According to HSE06, SrAg(CO3)2 (C2/c) has a calculated electronic band gap of 1.38 eV. According to DD-RSH-CAM, Si replacing Ga (Si_Ga) in AuGaS₂ (Cc) has a (−1/+1) transition level above the valence band of 2.10 eV, a (−1/+1) transition level below the conduction band of 0.50 eV, a (−2/−1) double acceptor level above the valence band of 2.54 eV and a (−2/−1) double acceptor level below the conduction band of 0.07 eV. According to r²SCAN+rVV10 with HSE06 band edges, R-3m RbTmS2(0001) on I-42d CuAlSe2(101) (remark: 4f levels left out) has a valence band discontinuity ΔE_v (positive if higher in RbTmS₂) of 1.51 eV and a conduction band discontinuity ΔE_c (positive if higher in RbTmS₂) of 2.38 eV. At the r²SCAN+rVV10 with HSE06 band edges level, the YH₂(110) (Fm3̄m)/HfSiO₄(101) (I4₁/amd) contact (remark: this method failed a lab check: a barrier's change between two metals on one substrate) shows a Schottky barrier Φ_n of 2.34 eV and a Schottky barrier Φ_p of 4.95 eV. According to r2SCAN, ZnBeSi₂N₄ (I4̄) has a maximum phonon frequency of 1045 cm⁻¹, a highest longitudinal-optic mode frequency at the Brillouin zone centre of 1045 cm⁻¹, a first moment of the normalized phonon density of states of 558 cm⁻¹, a Debye temperature from the mean phonon frequency of 1071 K, a maximum phonon gap of 35 cm⁻¹ and a zero-point energy (ZPE) of 103.9 meV/atom. At the r²SCAN+rVV10 with HSE06 band edges level, the NiSi(111) (Pnma)/CsAuCl₃(112) (I4/mmm) contact (remark: this method failed a lab check: a barrier's change between two metals on one substrate) shows a Schottky barrier Φ_n of 0.01 eV and a Schottky barrier Φ_p of 0.83 eV. At the r2SCAN level, YW₂Si₂ (I4/mmm) shows an electric field gradient (EFG) V_zz at yttrium nuclei of -6.07 ×10²¹ V/m², an EFG asymmetry parameter η at the Y site of 0.00, an electric field gradient (EFG) V_zz at tungsten nuclei of 12.9 ×10²¹ V/m², an EFG asymmetry parameter η at the W site of 0.00, an electric field gradient (EFG) V_zz at silicon nuclei of 1.28 ×10²¹ V/m² and an EFG asymmetry parameter η at the Si site of 0.00. At the r2SCAN level, PaZr4S8 (R-3m) shows a net magnetization of 0.05 Bohr magnetons per atom. At the r2SCAN level, Cu2InF6 (Pnnm) shows a F_vib(50 K) of 42 meV/atom, a F_vib(100 K) of 39 meV/atom, a F_vib(200 K) of 23 meV/atom, a F_vib(298 K) of -2 meV/atom, a F_vib(600 K) of -121 meV/atom and a F_vib(1000 K) of -336 meV/atom. According to HSE06, TaWB (P4/mbm) has an E_form of -0.51 eV/atom. According to r²SCAN+rVV10, C₈H₈Cl₂Pt (P2₁/c) has an energy above the convex hull of 180 meV/atom, a cohesive energy of 4.75 eV/atom, a volumetric mass density of 2.97 g/cm^3 and a SOC-corrected formation energy of -0.053 eV/atom. According to r²SCAN with HSE06 band edges, Zr replacing Y (Zr_Y) in YMo₂SbO₉ (C2/c) (at (0, 0.67, 0.25), Wyckoff 4e, for the growth condition that minimizes the defect's E_f) (remark: further charges may be stable) has an E_form at the VBM (q = +1) of -1.94 eV and an E_form at the VBM (q = 0) of 1.06 eV.